{"compound": "Ta4MoS3Se7", "space_group": "No. 160", "method": "r2SCAN+SOC", "density of electronic states g(E) within roughly 0.4 eV on either side of the Fermi level [states/eV per atom]": 0.500}